First-principles data

| Compound | Space group | Functional | Result |
|---|---|---|---|
| L12 LuGa3 | - | DFT-r2SCAN | volume of the unit cell (4 atoms) 72.11 Å³ |
| α-MoGe2 | - | PET-MAD-S 1.6 (machine-learned potential) | volume of the unit cell (12 atoms) 187.1 Å³ |
| Cu1 Zr2 | C2/m, no. 12 | EAM (force field) | volume of the unit cell 234.0 Å³; number of formula units Z 4; volume per atom 19.50 Å³ |
| RuC2 | Pmmn | PET-OMAD-S (machine-learned potential) | volume of the unit cell 57.70 Å³; number of formula units Z 2 |
| Na2HAsO4 | P21 | DFT-r2SCAN | volume of the unit cell 197.9 Å³; number of atoms in the cell 16 |
| Co1 O6 Sb1 Sr2 | P-1, no. 2 | r2SCAN+U | volume of the unit cell (10 atoms) 123.9 Å³ |
| Ag4 Cd1 Sc5 | P4/mmm, no. 123 | DFT (LDA) | volume of the unit cell (10 atoms) 190.3 Å³; volume per atom 19.03 Å³ |
| Au2 Ca1 Mg1 Sn1 | F222, no. 22 | DFT-HSE06 | volume of the unit cell 465.5 Å³; number of atoms in the cell 20 |
| In1 P1 | R-3m, no. 166 | DFT-PBEsol | volume of the unit cell (hexagonal axes, 12 atoms) 310.1 Å³; volume per atom 25.84 Å³ |
| As3 Mo2 P1 | Cm, no. 8 | DFT-PBEsol | volume of the unit cell 191.2 Å³; number of formula units Z 2 |
| Au1 Mg1 Pd1 Zn1 | F-43m, no. 216 | DFT-r2SCAN | volume of the unit cell (16 atoms) 248.1 Å³ |
| Al1 Hg3 La1 | I4mm, no. 107 | DFT-PBEsol | volume of the unit cell (Z = 2) 234.0 Å³ |